DFT results

Calculations on Al2GaIn2P5 in R3m, No. 160 (under 1 GPa) with PBEsol yield a lowest zone-centre optic mode frequency (negative when imaginary) of 43.13 cm-1. With HSE06, we obtain for niobium nitride in Pm-3m, No. 221 a lowest zone-centre optic mode frequency (negative when imaginary) of 166.8 cm-1. With PBEsol, we obtain for V2Zr4C3 in P31m, No. 157 a lowest zone-centre optic mode frequency (negative when imaginary) of 146.3 cm-1. With PBEsol, we obtain for WNb3 in Pm-3n, No. 223 (sheared by +1.12% between the [001] and [110] axes) a lowest zone-centre optic mode frequency (negative when imaginary) of 102.1 cm-1. Calculations on Zn2SeTe in R3m, No. 160 (+3% biaxial strain parallel to (0001)) with PBEsol yield a lowest zone-centre optic mode frequency (negative when imaginary) of 45.83 cm-1. Calculations on AlIn5As2Sb4 in P3m1, No. 156 (-2% biaxial strain parallel to (0001)) with MACE-MPA-0 (machine-learned potential) yield a lowest zone-centre optic mode frequency (negative when imaginary) of 21.50 cm-1. With HSE06, we obtain for BaSrPtCl in P21/m a lowest zone-centre optic mode frequency (negative when imaginary) of 47.08 cm-1. Calculations on Rb3RhH6 in Fm-3m (-2.4% uniaxial strain along [110]) with r2SCAN yield a lowest zone-centre optic mode frequency (negative when imaginary) of 76.14 cm-1, a ⟨ε_∞⟩ of 3.229 and a static refractive index n(0) averaged over directions of 1.797. With rVV10, we obtain for Ga2AlB2N5 in Imm2 (at 4 GPa) a lowest zone-centre optic mode frequency (negative when imaginary) of 152.4 cm-1. With PET-OMAD-S+D3(BJ) (machine-learned potential), we obtain for Zn4MgSe5 in R3m, No. 160 a lowest zone-centre optic mode frequency (negative when imaginary) of 31.03 cm-1, an average lattice thermal conductivity at 300 K of 11.39 W/(m·K), a basal-plane (⊥ c) lattice thermal conductivity at T = 300 K of 12.25 W/(m·K), a c-axis phonon thermal conductivity κ_ph at T = 300 K of 9.685 W/(m·K) and a mean phonon thermal conductivity κ_ph at 300 K, excluding phonon-isotope scattering of 11.89 W/(m·K). With optPBE-vdW, we obtain for Al2PtNi in P4/mmm, No. 123 a lowest zone-centre optic mode frequency (negative when imaginary) of 82.59 cm-1. With r2SCAN, we obtain for Al3Cu2CoCa3Sr3 in Cm, No. 8 (under 1 GPa) a lowest zone-centre optic mode frequency (negative when imaginary) of 70.88 cm-1.